Calculated properties

| compound | symmetry | functional | result |
|---|---|---|---|
| NpNiSn | Pnma | r2SCAN meta-GGA | magnitude of the Np spin magnetic moment with spin-orbit coupling 3.48 Bohr magnetons |
| tetragonal CeNpS4 | P4/mmm, No. 123 | r2SCAN meta-GGA | magnitude of the Np spin magnetic moment with spin-orbit coupling 2.79 Bohr magnetons |
| rhombohedral K4Sc3US8 | R-3m, No. 166 | r2SCAN meta-GGA | magnitude of the U spin magnetic moment with spin-orbit coupling 2.20 Bohr magnetons; total spin magnetization with SOC 2.87 μB per formula unit |
| BaNiPuS3 | Cmcm | r2SCAN meta-GGA | magnitude of the Ni spin magnetic moment with spin-orbit coupling 0.65 Bohr magnetons; magnitude of the Pu spin magnetic moment with spin-orbit coupling 4.24 Bohr magnetons; total spin magnetization with SOC 3.85 μB per formula unit |
| PuBr4 | C2/c | r2SCAN+rVV10 | magnitude of the Pu spin magnetic moment with spin-orbit coupling 3.79 Bohr magnetons; total spin magnetization with SOC 3.86 μB per formula unit |
| Fr2VCl5F | I4mm | r2SCAN+U+rVV10 | magnitude of the V spin magnetic moment with spin-orbit coupling 0.76 Bohr magnetons |
| tetragonal Ra2AmS6 | P4_2/nmc, No. 137 | r2SCAN+rVV10 | magnitude of the Am spin magnetic moment with spin-orbit coupling 5.33 Bohr magnetons; total spin magnetization with SOC 4.85 μB per formula unit |
| orthorhombic Mn2Pt5Al | Pbam, No. 55 | r2SCAN meta-GGA | magnitude of the Mn spin magnetic moment with spin-orbit coupling 4.05 Bohr magnetons |